First-principles data

LDA run on ScAgSe2 (P-3m1) finished: unit-cell volume (Z = 1) = 81.59 Å³
optB88-vdW run on WVC2 (Pmm2) finished: unit-cell volume = 39.96 Å³, number of atoms in the cell = 4
PET-OMat-S (machine-learned potential) run on trigonal Al₂NP (P3m1) finished: unit cell volume (4 atoms) = 61.00 Å³
PBEsol run on monoclinic Pt₅Co₂Fe (Cm) finished: volume of the conventional unit cell = 437.0 Å³, number of formula units Z = 4
vdW-DF3-opt2 run on trigonal Cu₂BaGeS₄ (P3₁21) finished: unit cell volume = 516.7 Å³, number of atoms in the cell = 24
MS-PBEl run on trigonal Cd₆S₄SeTe (P3m1) finished: cell volume (Z = 1) = 336.4 Å³
r2SCAN run on hexagonal Cu₄KTe₄ (P6̄m2) finished: unit cell volume = 234.0 Å³, number of formula units Z = 1, volume per atom = 26.00 Å³
r2SCAN run on cubic Hf (Fm3̄m) finished: unit cell volume (4 atoms) = 89.72 Å³, volume per atom = 22.43 Å³
HSE06+D3(BJ) run on trigonal Pb₂ZrS₅Se (P3m1) finished: volume of the conventional unit cell = 206.4 Å³, number of atoms in the cell = 9
PET-OMat-S (machine-learned potential) run on orthorhombic Ga₄Pt₂AlSr (Amm2) finished: cell volume = 308.4 Å³, number of formula units Z = 2
HSE06 run on rhombohedral WTa₄ (R3̄m) finished: volume of the unit cell (hexagonal axes) = 263.3 Å³, number of formula units Z = 3
PBE run on KOH (I4/m) finished: conventional cell volume (Z = 8) = 328.6 Å³
r2SCAN run on CaAs2Se4 (P41212) finished: cell volume (28 atoms) = 819.3 Å³
r2SCAN run on rhombohedral IrCd₃O₆ (R3̄c) finished: unit cell volume (hexagonal axes) = 850.2 Å³, number of atoms in the cell = 60
vdW-DF run on tetragonal InY₂La (P4/mmm) finished: unit-cell volume (Z = 1) = 128.0 Å³, volume per atom = 32.01 Å³
PBEsol run on wurtzite CdSe (P63mc) finished: volume of the unit cell (4 atoms) = 113.0 Å³
r²SCAN+rVV10 run on NaSrBiI2 (I4/mmm) finished: conventional cell volume = 691.0 Å³, number of formula units Z = 4
LDA run on rhombohedral BAlAsSb (R3m) finished: unit-cell volume (hexagonal axes, 12 atoms) = 242.9 Å³
vdW-DF3-opt1 run on monoclinic Re₂S₃Se (Pm) finished: volume of the unit cell = 109.5 Å³, number of formula units Z = 1, volume per atom = 18.25 Å³
r²SCAN+D3(BJ) run on trigonal Hf₂SSe₂Te (P3m1) finished: volume of the conventional unit cell = 156.4 Å³, number of formula units Z = 1
PBEsol+D3 run on tetragonal ZnHg₂CdTe₄ (P4̄m2) finished: unit-cell volume = 252.3 Å³, number of formula units Z = 1, volume per atom = 31.54 Å³
rev-vdW-DF2 run on Zr3S3Se2Te (Cm) finished: unit-cell volume = 448.8 Å³, number of atoms in the cell = 18
r²SCAN+rVV10 run on monoclinic Sn₂Mg₂As₃P (C2) finished: unit-cell volume = 426.9 Å³, number of atoms in the cell = 16
r2SCAN run on tetragonal ZrBaN₂ (P4/nmm) (remark: doubtful: two programs disagree under PBEsol) finished: cell volume (8 atoms) = 146.2 Å³, volume per atom = 18.27 Å³